{"formula": "ScNi2Al", "sg": "Fm-3m", "xc": "r2SCAN, quasi-harmonic to first order, at constant pressure, with the electrons' part, if any", "C_p(300 K) from r2SCAN [J/(mol K)]": 95.2}
{"formula": "Ba2In4Ga3Sn", "sg": "P-4m2", "xc": "r2SCAN", "energy above the ground-state hull [meV atom⁻¹]": 29, "cohesion energy [eV per atom]": 3.01, "DOS at E_F [per eV per atom]": 0.23, "γ_band [mJ/(mol K²)]": 5.5, "D_calc [g/cm³]": 6.40, "energy of formation including the spin-orbit interaction [eV per atom]": -0.473}
{"formula": "Sr2P2TeO9", "sg": "P-1", "xc": "r2SCAN", "C_V at 50 K [J/(mol K)]": 52, "C_V at 100 K [J/(mol K)]": 119, "C_V at 200 K [J/(mol K)]": 197, "C_V at 298 K [J/(mol K)]": 244, "C_V at 600 K [J/(mol K)]": 309, "C_V at 1000 K [J/(mol K)]": 333}
{"formula": "La3PtGe", "sg": "Pnma", "xc": "r2SCAN", "energy above the ground-state hull [meV atom⁻¹]": 62, "cohesion energy [eV per atom]": 5.20, "DOS at E_F [per eV per atom]": 0.82, "γ_band [mJ/(mol K²)]": 9.70, "D_calc [g/cm³]": 7.63, "energy of formation including the spin-orbit interaction [eV per atom]": -0.920}
{"formula": "IrTe6Cl3", "sg": "R-3c", "xc": "r2SCAN+rVV10", "C_V at 50 K [J/(mol K)]": 106, "C_V at 100 K [J/(mol K)]": 189, "C_V at 200 K [J/(mol K)]": 231, "C_V at 298 K [J/(mol K)]": 241, "C_V at 600 K [J/(mol K)]": 247, "C_V at 1000 K [J/(mol K)]": 249}
{"formula": "Zr2Pd3", "sg": "Cmcm", "xc": "r2SCAN", "energy above the ground-state hull [meV atom⁻¹]": 21, "cohesion energy [eV per atom]": 5.47, "DOS at E_F [per eV per atom]": 0.56, "γ_band [mJ/(mol K²)]": 6.65, "D_calc [g/cm³]": 9.37}
{"formula": "Ca2Au4ZnGe3", "sg": "P-4m2", "xc": "r2SCAN", "energy above the ground-state hull [meV atom⁻¹]": 45, "cohesion energy [eV per atom]": 3.59, "DOS at E_F [per eV per atom]": 0.39, "γ_band [mJ/(mol K²)]": 9.1, "D_calc [g/cm³]": 9.45, "energy of formation including the spin-orbit interaction [eV per atom]": -0.512}
{"formula": "HfAg", "sg": "P4/nmm", "xc": "PBEsol", "min. optical phonon freq. at Γ (imag. as negative) [cm^-1]": 120.8, "linear CTE α_avg (300 K) [ppm/°C]": 9.602, "thermodynamic Grüneisen parameter γ_th at room temperature": 1.765, "C_p at room temperature [J/(mol K)]": 49.88, "third-law entropy at 298.15 K [J/(mol K)]": 81.00}